DFT results

- monoclinic MoNb$_{9}$O$_{25}$ (C2): r2SCAN+U root-mean-square displacement of oxygen atoms along a at 298 K 0.094 angstrom, root-mean-square displacement of oxygen atoms along b at 298 K 0.099 angstrom, root-mean-square displacement of oxygen along the c axis at 298 K 0.094 angstrom
- HfFe4Si2 (Pnnm): HSE06 hybrid DFT computed band gap 0.0 eV
- CdSbP (C2): GGA-PBEsol Voigt–Reuss–Hill shear modulus 20.16 GPa, VRH-averaged elastic modulus E 51.81 GPa, polycrystalline Poisson's ratio ν (Hill average) 0.285, longitudinal wave speed c$_{L}$ in a polycrystal 3.431 km s⁻¹, polycrystalline shear wave velocity 1.882 km s⁻¹
- cubic AlCoLiV (F-43m), (001) biaxial strain, ε$_{∥}$ = +2.4%, ε$_{⊥}$ = 0: GGA-PBEsol lowest q = 0 optical phonon frequency ν$_{opt}$ (minus sign if imaginary) 215.8 1/cm
- orthorhombic MnRh$_{3}$Ti$_{2}$ (Cmmm): r2SCAN meta-GGA small-sphere absorption in water over the 400–700 nm range 8.8 μm²/μm³, small-sphere absorption in water over the 700–1350 nm range 4.4 μm²/μm³
- tetragonal IrMo (P4/mmm), at the lattice parameters of VIr: GGA-PBEsol lowest q = 0 optical phonon frequency ν$_{opt}$ (minus sign if imaginary) 177.8 1/cm
- monoclinic As$_{3}$PSi$_{2}$Zn$_{2}$ (C2): r2SCAN meta-GGA mean P–neighbor distance (4 nearest neighbors) 2.320 angstrom, mean As–neighbor distance (4 nearest neighbors) 2.404 angstrom
- rhombohedral CaIr$_{3}$RhSr (R-3m): BLYP D(E) averaged from about 0.4 eV below to about 0.4 eV above E$_{F}$ 1.008 states/eV per atom
- monoclinic Cd$_{4}$Hg$_{2}$S$_{3}$Se$_{2}$Te (Cm), (001) biaxial strain, ε = -3.6%: SG4 E(ε) − E(0) 18.88 meV/atom, average in-plane stress (σ$_{xx}$ + σ$_{yy}$)/2 (tensile > 0) -2.943 GPa
- NiPt6Zn (P4/mmm): r2SCAN meta-GGA V$_{zz}$ at the Ni nucleus 4.48 ×10²¹ V/m², (V$_{xx}$ − V$_{yy}$)/V$_{zz}$ at the Ni site 0.00, magnitude of e²qQ/h at the Ni site 17.6 MHz, highest Ni NQR frequency 8.78 MHz, V$_{zz}$ at the Zn nucleus 0.00 ×10²¹ V/m²
- monoclinic As$_{3}$Na$_{3}$Pd (C2/m): r2SCAN meta-GGA unscreened intraband plasma energy 2.89 eV, minimum unscreened ħω_p over polarizations 2.17 eV, first (lowest) plasmon energy 14.53 eV, fraction of incident sunlight absorbed by an opaque specimen 62 %, T$_{vis}$ of a 10 nm film 50 %, energy width ΔE of the hyperbolic window 0.00 eV
- rhombohedral Cr$_{2}$MgSe$_{6}$Sn (R3), temperature: 600 K: r2SCAN meta-GGA 50% quantile of the κ$_{L}$-weighted phonon frequency distribution for a 100 nm grain size 52 1/cm, 90% quantile of the κ$_{L}$-weighted phonon frequency distribution for a 100 nm grain size 121 1/cm
- cubic Br$_{6}$Fr$_{2}$KSb (Fm-3m): r2SCAN+rVV10 mean Bader basin volume V$_{Bader}$ of Fr 48.7 Å^3, mean Bader basin volume V$_{Bader}$ of K 19.3 Å^3, mean Bader basin volume V$_{Bader}$ of Sb 19.5 Å^3, mean Bader basin volume V$_{Bader}$ of Br 43.2 Å^3
- tetragonal CrCuPt$_{6}$ (P4/mmm): r2SCAN meta-GGA density of states at the Fermi energy including spin-orbit interaction 1.07 per eV per atom, cohesive energy including spin-orbit coupling 5.01 eV per atom
- tetragonal Al$_{5}$CoTa (P4/mmm): r2SCAN meta-GGA reflectance at a wavelength of 450 nm 45 %, reflectance at a wavelength of 550 nm 48 %, reflectance at a wavelength of 633 nm 51 %, reflectance at a wavelength of 650 nm 51 %
- Y2WO6 (P212121), at 300 K: r2SCAN meta-GGA 50% quantile of the κ$_{L}$-weighted phonon frequency distribution for a 100 nm grain size 57 1/cm, 90% quantile of the κ$_{L}$-weighted phonon frequency distribution for a 100 nm grain size 154 1/cm
- trigonal Br$_{2}$Ca$_{6}$ClN$_{3}$ (P-3m1): r2SCAN meta-GGA modulus of rigidity (G) 41.3 GPa, Young's modulus 102 GPa, Poisson ratio (ν) 0.23, density ρ 3.33 g/cc, inverse volume compressibility 61.9 GPa, elastic anisotropy index Aᵁ 0.19
- tetragonal ordered ZnTe$_{0.2}$Se$_{0.8}$ (I-4m2), hole-type charge carriers: HSE06 + SOC Seebeck coefficient at 900 K and a carrier concentration of 1e+18 cm⁻³ 666 uV/K, Seebeck coefficient at 900 K and a carrier concentration of 1e+19 cm⁻³ 469 uV/K, Seebeck coefficient at 900 K and a carrier concentration of 1e+20 cm⁻³ 285 uV/K, Seebeck coefficient at 900 K and a carrier concentration of 1e+21 cm⁻³ 125 uV/K
- Ge3WN6 (R-3m): r2SCAN meta-GGA density ρ 6.85 g/cc, energy relative to the most stable decomposition products 218 meV/atom, cohesive energy 4.87 eV per atom
- rhombohedral C$_{2}$HfPb$_{2}$Ti$_{2}$ (R-3m): r2SCAN meta-GGA net spin moment 0.0 μB per atom
- hexagonal Co$_{3}$GePd$_{3}$Si$_{2}$ (P-62m): r2SCAN meta-GGA average volume per atom 13 Å3/atom
- amorphous Ge73Ga18Ta9 oxide: r2SCAN+rVV10 (remark: a learned potential made the glass; this method failed its lab check; its conductivities tend to be low) Allen-Feldman thermal conductivity at 300 K 0.559 W/(m·K), thermal diffusivity (300 K) 0.286 mm²/s
- NiCo3F8 (P1): r2SCAN+U F$_{vib}$ including zero-point energy at 50 K 48 meV/atom, F$_{vib}$ including zero-point energy at 100 K 46 meV/atom, F$_{vib}$ including zero-point energy at 200 K 33 meV/atom, F$_{vib}$ including zero-point energy at 298 K 11 meV/atom, F$_{vib}$ including zero-point energy at 600 K -97 meV/atom, F$_{vib}$ including zero-point energy at 1000 K -296 meV/atom
- orthorhombic BCsNa$_{2}$O$_{3}$ (110) surface (Pmmn), terminated by a half-occupied layer of Cs over Na, from the bulk band edges: HSE06 hybrid DFT surface ionization energy 3.7 eV
- monoclinic La$_{6}$PS$_{2}$Te$_{3}$ (C2/m): r2SCAN+rVV10 modulus of rigidity (G) 37.9 GPa, Young's modulus 96.3 GPa, Poisson ratio (ν) 0.27, density ρ 6.11 g/cc, inverse volume compressibility 69.7 GPa, elastic anisotropy index Aᵁ 1.8
- rhombohedral Cl$_{8}$LiSc$_{3}$ (R-3m): r2SCAN+rVV10 layer exfoliation energy 12.4 meV Å⁻², exfoliation energy E$_{exf}$ 47 meV/atom, Fermi-level DOS of the isolated layer 0.23 per eV per atom, monolayer work function 3.90 eV
- monoclinic AgAsO$_{5}$Sn (C2/c), Sn$_{As}$ center: HSE06 hybrid DFT (remark: further charges may be stable) E(0/-1) - E$_{VBM}$ 0.69 eV, E$_{CBM}$ - E(0/-1) 1.60 eV
- Nb$_{3}$Pt (110) (Pm-3n) grown on KBiS$_{2}$ (10-14) (R-3m): r2SCAN+rVV10 (remark: this method failed a lab check: work of separation) work of interfacial separation 2.88 J/m2
- monoclinic Ba$_{2}$Co$_{5}$P$_{4}$ (C2/m): r2SCAN meta-GGA second-order elastic constant C$_{44}$ 62.3 GPa, second-order elastic constant C$_{55}$ 38.9 GPa, second-order elastic constant C$_{66}$ 58.2 GPa, second-order elastic constant C$_{15}$ -11.4 GPa, second-order elastic constant C$_{25}$ -25.4 GPa, second-order elastic constant C$_{35}$ 7.7 GPa
- monoclinic BiCa$_{2}$Pt$_{2}$ (C2/c): r2SCAN meta-GGA second-order elastic constant C$_{11}$ 116 GPa, second-order elastic constant C$_{12}$ 57.7 GPa, second-order elastic constant C$_{13}$ 57.9 GPa, second-order elastic constant C$_{22}$ 103 GPa, second-order elastic constant C$_{23}$ 59.3 GPa, second-order elastic constant C$_{33}$ 108 GPa
- orthorhombic C$_{3}$HfSi$_{2}$ (Imm2): GGA-PBEsol lowest q = 0 optical phonon frequency ν$_{opt}$ (minus sign if imaginary) 155.7 1/cm
- monoclinic CdMg$_{5}$O$_{6}$ (C2/m), Mg$_{i}$ center: DD-RSH-CAM (remark: further charges may be stable) E(+2/+1) - E$_{VBM}$ 5.78 eV, E$_{CBM}$ - E(+2/+1) 0.47 eV